Task: estimate the r2SCAN result for MgZn (Cmcm, orthorhombic).
Answer: distance to the convex hull 26 meV per atom, cohesion energy 1.69 eV per atom, DOS at EF 0.28 per eV per atom, band value of the electronic specific heat coefficient 1.32 mJ/(mol K²) and density 4.20 g/cm³

Task: estimate the r2SCAN result for SrAu2In2 (Pnma, orthorhombic).
Answer: distance to the convex hull 0.0 meV per atom, cohesion energy 3.33 eV per atom, DOS at EF 0.43 per eV per atom, band value of the electronic specific heat coefficient 5.10 mJ/(mol K²), density 9.52 g/cm³ and ΔHf (incl. SOC) -0.653 eV per atom

Task: estimate the r2SCAN result for URuAsO (P4/nmm, tetragonal).
Answer: distance to the convex hull 0.0 meV per atom, cohesion energy 6.18 eV per atom, DOS at EF 0.40 per eV per atom, band value of the electronic specific heat coefficient 3.72 mJ/(mol K²), density 10.94 g/cm³ and ΔHf (incl. SOC) -1.810 eV per atom

Q: What does r2SCAN give for FeAlB (Pmma, orthorhombic)?
A: The distance to the convex hull is 135 meV per atom, the cohesion energy is 4.96 eV per atom, the DOS at EF is 0.33 per eV per atom, the band value of the electronic specific heat coefficient is 2.31 mJ/(mol K²) and the density is 5.34 g/cm³.

Task: estimate the r2SCAN result for ScMgZr2C (P4/mmm, tetragonal).
Answer: distance to the convex hull 61 meV per atom, cohesion energy 5.35 eV per atom, DOS at EF 0.46 per eV per atom, band value of the electronic specific heat coefficient 5.45 mJ/(mol K²) and density 4.51 g/cm³

Task: estimate the r2SCAN+rVV10 result for Cs2CeThSe4 (P2/m, monoclinic).
Answer: distance to the convex hull 16 meV per atom, cohesion energy 4.78 eV per atom, DOS at EF 0.72 per eV per atom, band value of the electronic specific heat coefficient 13.60 mJ/(mol K²), density 5.80 g/cm³ and ΔHf (incl. SOC) -1.899 eV per atom

Task: estimate the r2SCAN result for YNb2Co2 (I4/mmm, tetragonal).
Answer: distance to the convex hull 96 meV per atom, cohesion energy 5.29 eV per atom, DOS at EF 0.66 per eV per atom, band value of the electronic specific heat coefficient 7.75 mJ/(mol K²) and density 7.33 g/cm³

Experimentally, V2GaC (P63/mmc) has a density of 6.39 g/cm³ (theoretical density from lattice parameters).
Q: What does r2SCAN give for V2GaC (P63/mmc)?
A: The distance to the convex hull is 0.0 meV per atom, the cohesion energy is 5.54 eV per atom, the DOS at EF is 0.58 per eV per atom, the band value of the electronic specific heat coefficient is 5.48 mJ/(mol K²) and the density is 6.48 g/cm³.

Q: What does r2SCAN+rVV10 give for Cu2Te3 (C2/m, monoclinic)?
A: The distance to the convex hull is 54 meV per atom, the cohesion energy is 3.16 eV per atom, the DOS at EF is 0.38 per eV per atom, the band value of the electronic specific heat coefficient is 4.45 mJ/(mol K²), the density is 7.39 g/cm³ and the ΔHf (incl. SOC) is 0.002 eV per atom.

Q: What does r2SCAN give for MgCuZn (Imma)?
A: The distance to the convex hull is 0.0 meV per atom, the cohesion energy is 2.57 eV per atom, the DOS at EF is 0.23 per eV per atom, the band value of the electronic specific heat coefficient is 1.65 mJ/(mol K²) and the density is 5.71 g/cm³.

In the lab, DyAl (rhombic, Pbcm) shows a density of 6.783 g/cm³ (X-ray density).
Task: estimate the r2SCAN result for CsCl-type DyAl.
Answer: distance to the convex hull 37 meV per atom, DOS at EF 0.31 per eV per atom, band value of the electronic specific heat coefficient 1.46 mJ/(mol K²) and density 6.84 g/cm³

Q: What does r2SCAN give for Ti4FePt5 (P4/mmm)?
A: The distance to the convex hull is 96 meV per atom, the cohesion energy is 6.00 eV per atom, the DOS at EF is 0.82 per eV per atom, the band value of the electronic specific heat coefficient is 19.3 mJ/(mol K²), the density is 13.19 g/cm³ and the ΔHf (incl. SOC) is -0.805 eV per atom.